1. Hg1 Mn1 S2 [#166]: r²SCAN energy above the hull (EAH) 102 meV/atom, cohesive energy 2.98 eV/atom, ρ_calc 6.00 g/cc, ΔEf with SOC -0.565 eV/atom
2. CsUPo2 [P63/mmc]: r2SCAN+rVV10 energy above the hull (EAH) 0.0 meV/atom, cohesive energy 3.91 eV/atom, ρ_calc 7.45 g/cc, ΔEf with SOC -0.869 eV/atom
3. Ag1 Cl5 K1 Sc1 [#15]: r2SCAN+rVV10 energy above the hull (EAH) 41 meV/atom, cohesive energy 3.84 eV/atom, ρ_calc 2.90 g/cc
4. sodium pentafluorotellurate(IV) [#62]: r²SCAN energy above the hull (EAH) 0.0 meV/atom, cohesive energy 3.62 eV/atom, ρ_calc 3.83 g/cc, ΔEf with SOC -2.508 eV/atom
5. Cl8 Cs1 H2 I1 [#2]: r2SCAN+rVV10 energy above the hull (EAH) 8 meV/atom, cohesive energy 2.24 eV/atom, ρ_calc 2.91 g/cc, ΔEf with SOC -0.790 eV/atom
6. C13H16ClCuN3O3 [#2]: r2SCAN+rVV10 energy above the hull (EAH) 172 meV/atom, cohesive energy 4.77 eV/atom, ρ_calc 1.76 g/cc
7. Fe1 O6 P2 [#15]: r2SCAN+U energy above the hull (EAH) 0.0 meV/atom, ρ_calc 3.24 g/cc
8. orthorhombic La2CoO4: r2SCAN+U energy above the hull (EAH) 13 meV/atom, ρ_calc 6.83 g/cc
9. ZnS2O6F2 [P-3]: r2SCAN+rVV10 energy above the hull (EAH) 0.0 meV/atom, cohesive energy 4.12 eV/atom, ρ_calc 3.10 g/cc
10. Ag1 Ce1 S1 Te1 [#166]: r2SCAN+rVV10 energy above the hull (EAH) 12 meV/atom, cohesive energy 4.67 eV/atom, ρ_calc 6.24 g/cc, ΔEf with SOC -1.388 eV/atom
11. Ba3 Cu2 O5 [#71]: r²SCAN energy above the hull (EAH) 26 meV/atom, cohesive energy 4.84 eV/atom, ρ_calc 6.33 g/cc
12. Al6 Cd4 O12 Se1 [#217]: r²SCAN energy above the hull (EAH) 0.0 meV/atom, cohesive energy 5.28 eV/atom, ρ_calc 4.16 g/cc